Computed values

Crystal & Symmetry & Theory & Result \\
\hline
Al$_2$Si$_2$O$_5$(OH)$_4$ & Cc, No. 9 & r2SCAN+rVV10 & elastic stiffness C44 7.2 GPa; elastic stiffness C55 4.6 GPa; elastic stiffness C66 67.5 GPa; elastic stiffness C15 6.2 GPa; elastic stiffness C25 4.3 GPa; elastic stiffness C35 3.2 GPa \\
Cu$_2$CdB$_2$O$_6$ & P2$_1$/c, No. 14 & r²SCAN & elastic stiffness C44 68.7 GPa; elastic stiffness C55 45.9 GPa; elastic stiffness C66 30.4 GPa; elastic stiffness C15 27.2 GPa; elastic stiffness C25 24.4 GPa; elastic stiffness C35 61.7 GPa \\
wadsleyite-type Mn$_2$GeO$_4$ & - & r2SCAN+U & elastic stiffness C11 269 GPa; elastic stiffness C12 107 GPa; elastic stiffness C13 114 GPa; elastic stiffness C22 263 GPa; elastic stiffness C23 114 GPa; elastic stiffness C33 220 GPa \\
YGaSi & Imma, No. 74 & r²SCAN & elastic stiffness C11 121 GPa; elastic stiffness C12 46.2 GPa; elastic stiffness C13 61.9 GPa; elastic stiffness C22 168 GPa; elastic stiffness C23 52.7 GPa; elastic stiffness C33 218 GPa \\
Ti4CoRh3 & P4/mmm & r²SCAN & elastic stiffness C11 277 GPa; elastic stiffness C12 126 GPa; elastic stiffness C13 170 GPa; elastic stiffness C33 260 GPa; elastic stiffness C44 62.5 GPa; elastic stiffness C66 63.1 GPa \\
CaMn$_3$P$_2$ & C2/m, No. 12 & r²SCAN & elastic stiffness C11 125 GPa; elastic stiffness C12 30.4 GPa; elastic stiffness C13 27.0 GPa; elastic stiffness C22 133 GPa; elastic stiffness C23 37.8 GPa; elastic stiffness C33 91.9 GPa \\
Pd$_4$AgAl$_5$ & P4/mmm, No. 123 & r²SCAN & elastic stiffness C11 192 GPa; elastic stiffness C12 140 GPa; elastic stiffness C13 135 GPa; elastic stiffness C33 184 GPa; elastic stiffness C44 85.0 GPa; elastic stiffness C66 88.6 GPa \\
Y$_4$Zn$_5$Ge$_6$ & Cmc2$_1$, No. 36 & r²SCAN & elastic stiffness C44 59.3 GPa; elastic stiffness C55 51.4 GPa; elastic stiffness C66 72.0 GPa \\
BiCu$_3$O$_6$ & Cmmm, No. 65 & r²SCAN & elastic stiffness C11 324 GPa; elastic stiffness C12 132 GPa; elastic stiffness C13 120 GPa; elastic stiffness C22 302 GPa; elastic stiffness C23 109 GPa; elastic stiffness C33 188 GPa \\
SrSeO$_4$ & Cmce, No. 64 & r²SCAN & elastic stiffness C44 21.6 GPa; elastic stiffness C55 26.2 GPa; elastic stiffness C66 3.5 GPa \\
MgNiCo$_5$O$_{12}$ & P1, No. 1 & r2SCAN+U+rVV10 & elastic stiffness C11 358 GPa; elastic stiffness C12 103 GPa; elastic stiffness C13 30.1 GPa; elastic stiffness C22 361 GPa; elastic stiffness C23 30.3 GPa; elastic stiffness C33 84.8 GPa \\
RbNbO3 & P-1 & r²SCAN & elastic stiffness C44 19.6 GPa; elastic stiffness C55 24.5 GPa; elastic stiffness C66 23.8 GPa; elastic stiffness C14 2.1 GPa; elastic stiffness C15 2.3 GPa; elastic stiffness C16 -6.8 GPa \\
La4B2CI5 & C2/m & r2SCAN+rVV10 & elastic stiffness C46 -5.9 GPa \\
LaMn$_2$C$_2$ & I4/mmm, No. 139 & r²SCAN & elastic stiffness C11 246 GPa; elastic stiffness C12 132 GPa; elastic stiffness C13 80.8 GPa; elastic stiffness C33 227 GPa; elastic stiffness C44 53.3 GPa; elastic stiffness C66 161 GPa \\
Ca$_2$Rh$_3$Ir$_2$B$_4$ & Fmmm, No. 69 & r²SCAN & elastic stiffness C11 387 GPa; elastic stiffness C12 91.5 GPa; elastic stiffness C13 101 GPa; elastic stiffness C22 258 GPa; elastic stiffness C23 128 GPa; elastic stiffness C33 393 GPa \\
Ag$_2$O$_3$ & Fdd2, No. 43 & r²SCAN & elastic stiffness C11 197 GPa; elastic stiffness C12 73.3 GPa; elastic stiffness C13 73.4 GPa; elastic stiffness C22 202 GPa; elastic stiffness C23 85.3 GPa; elastic stiffness C33 85.1 GPa \\
Na$_2$Ni$_2$B$_{12}$O$_{21}$ & C2/c, No. 15 & r2SCAN+U & elastic stiffness C11 88.3 GPa; elastic stiffness C12 50.9 GPa; elastic stiffness C13 29.1 GPa; elastic stiffness C22 96.4 GPa; elastic stiffness C23 18.1 GPa; elastic stiffness C33 198 GPa \\
EuV2O6 & C2/m & r²SCAN & elastic stiffness C44 65.8 GPa; elastic stiffness C55 44.9 GPa; elastic stiffness C66 21.5 GPa; elastic stiffness C15 -26.7 GPa; elastic stiffness C25 0.4 GPa; elastic stiffness C35 -27.5 GPa \\
Fe$_2$Ni$_2$Ir & C2/m, No. 12 & r²SCAN & elastic stiffness C44 125 GPa; elastic stiffness C55 67.0 GPa; elastic stiffness C66 127 GPa; elastic stiffness C15 41.1 GPa; elastic stiffness C25 -18.0 GPa; elastic stiffness C35 -9.7 GPa \\
Ag2ZnGeSe4 & I-4 & r²SCAN & elastic stiffness C16 -0.3 GPa \\
BaSiO3 & P-1 & r²SCAN & elastic stiffness C24 9.4 GPa; elastic stiffness C25 -1.6 GPa; elastic stiffness C26 -9.9 GPa; elastic stiffness C34 7.7 GPa; elastic stiffness C35 -1.6 GPa; elastic stiffness C36 0.9 GPa \\
TaZn$_2$ & P6$_3$/mmc, No. 194 & r²SCAN & elastic stiffness C11 305 GPa; elastic stiffness C12 92.6 GPa; elastic stiffness C13 99.4 GPa; elastic stiffness C33 323 GPa; elastic stiffness C44 102 GPa \\
Sc4CuAgGa2 & R-3m & r²SCAN & elastic stiffness C11 164 GPa; elastic stiffness C12 59.5 GPa; elastic stiffness C13 48.2 GPa; elastic stiffness C33 173 GPa; elastic stiffness C44 42.3 GPa; elastic stiffness C14 -14.0 GPa \\
Ti3Nb3B4 & Amm2 & r²SCAN & elastic stiffness C44 159 GPa; elastic stiffness C55 160 GPa; elastic stiffness C66 177 GPa \\
CaZr$_2$Zn$_3$ & P4/mmm, No. 123 & r²SCAN & elastic stiffness C11 111 GPa; elastic stiffness C12 64.7 GPa; elastic stiffness C13 58.4 GPa; elastic stiffness C33 120 GPa; elastic stiffness C44 51.3 GPa; elastic stiffness C66 68.2 GPa \\
Zn$_3$In$_2$Se$_6$ & R3, No. 146 & r2SCAN+rVV10 and r2SCAN & elastic stiffness C11 80.2 GPa; elastic stiffness C12 35.9 GPa; elastic stiffness C13 22.8 GPa; elastic stiffness C33 94.3 GPa; elastic stiffness C44 18.0 GPa; elastic stiffness C14 0.0 GPa \\
Ge$_{11}$Si$_{18}$P$_3$ & P1, No. 1 & r²SCAN & elastic stiffness C45 8.8 GPa; elastic stiffness C46 2.7 GPa; elastic stiffness C56 -1.5 GPa \\
V5CrMn6 & Immm & r²SCAN & elastic stiffness C11 202 GPa; elastic stiffness C12 40.5 GPa; elastic stiffness C13 26.6 GPa; elastic stiffness C22 188 GPa; elastic stiffness C23 43.2 GPa; elastic stiffness C33 198 GPa \\
Ca2ScSbO6 & P21/c & r²SCAN & elastic stiffness C44 103 GPa; elastic stiffness C55 88.0 GPa; elastic stiffness C66 98.9 GPa; elastic stiffness C15 -0.6 GPa; elastic stiffness C25 3.0 GPa; elastic stiffness C35 -5.4 GPa \\
SrO & P6$_3$/mmc, No. 194 & r²SCAN & elastic stiffness C11 98.3 GPa; elastic stiffness C12 78.8 GPa; elastic stiffness C13 40.9 GPa; elastic stiffness C33 162 GPa; elastic stiffness C44 44.6 GPa \\
Ca$_2$Ru$_2$Ga & Immm, No. 71 & r²SCAN & elastic stiffness C44 30.3 GPa; elastic stiffness C55 30.3 GPa; elastic stiffness C66 48.7 GPa \\
CsZn2(BO3)Cl2 & R32 & r²SCAN & elastic stiffness C11 90.2 GPa; elastic stiffness C12 38.5 GPa; elastic stiffness C13 22.8 GPa; elastic stiffness C33 32.8 GPa; elastic stiffness C44 6.9 GPa; elastic stiffness C14 4.2 GPa \\